Calculations on orthorhombic Lu3Ir intermetallic [Pnma] with DFT (r2SCAN) yield an E above hull of 0.0 meV per atom, a cohesive energy of 5.69 eV per atom, a D(E_F) of 0.66 per eV per atom, a bare linear specific-heat coefficient γ_b of 6.28 mJ/(mol K²), a mass density of 12.15 g/cm^3 and a heat of formation with spin-orbit effects included of -0.663 eV per atom. Calculations on hexagonal vanadium silver gallium carbide (V4AgGaC2) [P-6m2] with DFT (r2SCAN) yield an E above hull of 76 meV per atom, a cohesive energy of 5.38 eV per atom, a D(E_F) of 0.50 per eV per atom, a bare linear specific-heat coefficient γ_b of 9.52 mJ/(mol K²) and a mass density of 6.93 g/cm^3. With DFT (r2SCAN), we obtain for tetragonal niobium sulfide (Nb21S8) [I4/m] a phonon entropy at 50 K of 49 J/(mol K), a phonon entropy at 100 K of 223 J/(mol K), a phonon entropy at 200 K of 566 J/(mol K), a phonon entropy at 298 K of 815 J/(mol K), a phonon entropy at 600 K of 1293 J/(mol K) and a phonon entropy at 1000 K of 1659 J/(mol K). Calculations on rhombohedral scandium aluminum oxide (Sc3AlO6) [R-3] with DFT (r2SCAN) yield a heat capacity at 50 K and constant volume of 8 J/(mol K), a heat capacity at 100 K and constant volume of 47 J/(mol K), a heat capacity at 200 K and constant volume of 132 J/(mol K), a heat capacity at 298 K and constant volume of 180 J/(mol K), a heat capacity at 600 K and constant volume of 228 J/(mol K) and a heat capacity at 1000 K and constant volume of 241 J/(mol K). Calculations on tetragonal thallium copper palladium chloride (Tl2CuPdCl6) [I4/mmm] with DFT (r2SCAN) yield an E above hull of 17 meV per atom, a cohesive energy of 2.91 eV per atom, a D(E_F) of 0.14 per eV per atom, a bare linear specific-heat coefficient γ_b of 3.3 mJ/(mol K²), a mass density of 5.63 g/cm^3 and a heat of formation with spin-orbit effects included of -0.876 eV per atom. With DFT (r2SCAN), we obtain for La6ZnGe [I4/mmm] an E above hull of 93 meV per atom, a cohesive energy of 3.91 eV per atom, a D(E_F) of 0.78 per eV per atom, a bare linear specific-heat coefficient γ_b of 14.72 mJ/(mol K²) and a mass density of 6.61 g/cm^3. Calculations on CaPd2Sn3 [C2/m] with DFT (r2SCAN) yield an E above hull of 81 meV per atom, a cohesive energy of 3.90 eV per atom, a D(E_F) of 0.32 per eV per atom, a bare linear specific-heat coefficient γ_b of 4.50 mJ/(mol K²), a mass density of 7.42 g/cm^3 and a heat of formation with spin-orbit effects included of -0.548 eV per atom. Calculations on orthorhombic Ta2W3Mo intermetallic [Cmmm] with DFT (r2SCAN) yield an E above hull of 40 meV per atom, a cohesive energy of 7.68 eV per atom, a D(E_F) of 0.41 per eV per atom, a bare linear specific-heat coefficient γ_b of 5.76 mJ/(mol K²), a mass density of 17.01 g/cm^3 and a heat of formation with spin-orbit effects included of -0.099 eV per atom. Calculations on hexagonal VCo7 intermetallic [P-6m2] with DFT (r2SCAN) yield an E above hull of 66 meV per atom, a cohesive energy of 4.69 eV per atom, a D(E_F) of 0.81 per eV per atom, a bare linear specific-heat coefficient γ_b of 15.36 mJ/(mol K²) and a mass density of 8.87 g/cm^3. Calculations on ScHf4Fe5 [P4/mmm] (on the lattice of ScTa4Fe5) with PBEsol+DMFT yield an electronic specific-heat coefficient γ of 7.39 mJ/(mol K²). Calculations on tetragonal lanthanum indium germanide (La4InGe2) [I-42d] with DFT (r2SCAN) yield an E above hull of 72 meV per atom, a cohesive energy of 4.47 eV per atom, a D(E_F) of 0.99 per eV per atom, a bare linear specific-heat coefficient γ_b of 16.31 mJ/(mol K²) and a mass density of 6.28 g/cm^3. With DFT (r2SCAN), we obtain for Gd3Os2O10 [P-1] an E above hull of 18 meV per atom, a cohesive energy of 6.25 eV per atom, a D(E_F) of 0.20 per eV per atom, a bare linear specific-heat coefficient γ_b of 7.0 mJ/(mol K²), a mass density of 9.18 g/cm^3 and a heat of formation with spin-orbit effects included of -2.468 eV per atom. Calculations on monoclinic rhodium copper telluride (RhCuTe4) [P2/m] (+1.6% strain applied along the [100] axis) with PBEsol+DMFT yield an electronic specific-heat coefficient γ of 4.266 mJ/(mol K²). Calculations on Ti3NbC4 [R-3m] (double counting: fixed, bands: r2scan, kelvin: 600) with r²SCAN+DMFT at 600 K with a fixed double counting yield a DMFT magnetic-ion character of the band-edge states (lesser of the two edge values, 0 if there is no gap or a broad band defines it) of 0.00 % and an electronic heat capacity coefficient by DMFT of 4.56 mJ/(mol K²). With a learned potential, harmonic, at constant volume, without any electrons' part, on a structure that the potential relaxed and DFT didn't, we obtain for orthorhombic Ca3Al2GeAs [Imm2] a constant-volume heat capacity C_V at 298 K (MLIP, harmonic approximation) of 163.1 J/(mol K). With DFT (r2SCAN), we obtain for orthorhombic titanium palladium silicide (Ti3Pd2Si3) [Cmcm] an E above hull of 67 meV per atom, a cohesive energy of 5.32 eV per atom, a D(E_F) of 0.62 per eV per atom, a bare linear specific-heat coefficient γ_b of 11.68 mJ/(mol K²) and a mass density of 6.10 g/cm^3.